Calculated properties

- ordered Sn0.8Ge0.2Te in I4, no. 79: DFT-r2SCAN heat of formation -0.21 eV/atom
- Y2O2Te in P-3m1, no. 164: DFT-HSE06 calculated direct band gap 1.586 eV, hole effective mass (harmonic mean over directions) 0.367 mₑ
- ordered Sc3SbTe1.5Se0.5 in C2/m, no. 12: DFT-r2SCAN V/N 24.7 Å³ per atom
- K2GeAs2 in Ibam, no. 72: HSE06 + SOC 900 K conductivity-to-relaxation-time ratio (undoped) 0.00060 ×10¹⁸ per Ω m s
- TiBr2 in P-3m1, (01-12) surface, ending in Br over Ti, from the bulk band edges: DFT-HSE06 conduction band minimum below the vacuum level 2.53 eV
- RhMnAs2 in Pmc2_1, no. 26, (011) surface plane, terminated by As over MnRhAs: DFT-r2SCAN mean specific surface energy 0.82 J m-2, average isotropic surface stress (positive = tensile) 2.3 N/m
- V5KSe8 in Cm, no. 8: DFT-r2SCAN u_rms(Se) along a at 298 K 0.088 Å, rms vibrational amplitude of Se in the b direction at 298 K 0.086 Å, root mean square atomic displacement (Se, ∥ c, 298 K) 0.091 Å
- Ti4N5 in I4/m, no. 87, double counting: following, bands: pbesol, kelvin: 600, wavelength: 5000: PBEsol+DMFT at 600 K with no U on the anions, paramagnetic, from the conductivity under 0.5 eV DMFT plasma frequency from the optical conductivity below 0.5 eV 3.50 eV
- AsTe in P-1, no. 2: r2SCAN+rVV10 elastic constant C11 43.0 GPa, elastic constant C12 18.7 GPa, elastic constant C13 15.9 GPa, elastic constant C22 24.0 GPa, elastic constant C23 3.7 GPa, elastic constant C33 43.5 GPa
- Cd2SnSiAs4 in I-4, (110) surface, ending in As over CdSn, from the bulk band edges: DFT-HSE06 E_vac − E_VBM 5.24 eV
- Ni6MnNb in P4/mmm, no. 123: DFT-r2SCAN bare plasma frequency ωpl 3.13 eV, square root of the mean-square Fermi velocity 2.86 ×10⁵ m/s, figure of merit ρ0λ 18.9 ×10⁻¹⁶ Ω m², lowest free-carrier plasma energy 2.44 eV, ωp,max 3.42 eV, figure of merit ρλ along the optimal transport axis 16.6 ×10⁻¹⁶ Ω m²
- Ti2Sc2O7 in C2/m, no. 12: DFT-r2SCAN me* (⊥ bc) 2.8 mₑ, b-axis electron effective mass 5.3 mₑ, c-axis electron effective mass 9.3 mₑ
- Cs2AcU3O12 in R-3m: DFT-r2SCAN electric field gradient (EFG) Vzz at cesium nuclei 0.86 ×10²¹ V/m², ηQ(Cs) 0.00, magnitude of the Cs quadrupole coupling constant 0.071 MHz, highest Cs NQR frequency 0.015 MHz, electric field gradient (EFG) Vzz at actinium nuclei 46.1 ×10²¹ V/m², ηQ(Ac) 0.00
- Ni3Sr4P in Pmm2, no. 25: MACE-MPA-0 (machine-learned potential) V/N 26.2 Å³ per atom
- CdMg5O6 in C2/m, no. 12: DFT-r2SCAN percent a-axis strain at 1% volumetric strain 0.33, per cent change in b-axis length for a unit-cell volume change of 1 per cent 0.34, percent change in lattice parameter c per 1% change in volume 0.33
- InTm2Na3Se6 in C2/m, no. 12, europium replacing sodium, Wyckoff position 4g (0, 0.33, 0): r2SCAN+rVV10 with HSE06 band edges (remark: further charges may be stable; 4f levels left out) trap level Et − Ev (2+/+) 0.57 eV, trap depth Ec − Et (2+/+) 1.63 eV, trap level Et − Ev (+/0) 2.11 eV, trap depth Ec − Et (+/0) 0.10 eV
- SrLaPt2P2 in P-3m1, -2% biaxial strain in the (0001) plane: DFT-PBEsol DOS near EF (about ±0.2 eV) 0.295 states/eV per atom, total energy per atom referenced to zero strain 15.34 meV per atom, average of the two in-plane principal stresses (tension taken as positive) -5.766 GPa
- C14H28Cu2O20 in P-1, no. 2: r2SCAN+rVV10 elastic constant C11 54.1 GPa, elastic constant C12 27.1 GPa, elastic constant C13 20.0 GPa, elastic constant C22 53.1 GPa, elastic constant C23 29.9 GPa, elastic constant C33 66.8 GPa
- Nb3AlN in Cmcm: DFT-r2SCAN L* (CIELAB colour) 79, CIE 1976 a* coordinate 0.00, colour coordinate b* 2, CIE 1976 a,b chroma 2
- OsNdSi3 in I4mm, no. 107: DFT-r2SCAN Fermi-level DOS including spin-orbit effects 0.36 per eV per atom
- HoLiP4O12 in C2/c, no. 15: DFT-r2SCAN electron Fröhlich parameter αe 2.45, Eb (electron polaron) 173 meV, polaron mass for electrons 0.86 mₑ, Fröhlich coupling constant α for holes 12.2, average longitudinal optical (LO) phonon energy 68 meV
- Ni (111) (Fm-3m) on a Ga2O3 (0001) (R-3c) substrate: r2SCAN+rVV10 shortest nearest-neighbor distance across the interface 2.46 Å, interface dipole Δ -0.0444 eV
- VBi2LiO6 in R3, no. 146: DFT-r2SCAN heat of formation -1.89 eV/atom
- monoclinic ZrO2, hydrogen replacing oxygen, crystallographic site 4e, x/a = 0.43, y/b = 0.17, z/c = 0.66: DFT-HSE06 zero-phonon line for hole capture in charge state 0 4.89 eV, dFC (hole capture, initial charge state 0) 0.88 eV, avg. phonon energy (h⁺ capture at q = 0) 69 meV, lower limit on the Huang–Rhys factor for hole capture by a center of charge 0 12.7, classical energy barrier for hole capture by multiphonon emission at charge 0 4.57 eV, PL peak position for radiative hole capture by the 0 charge state 4.01 eV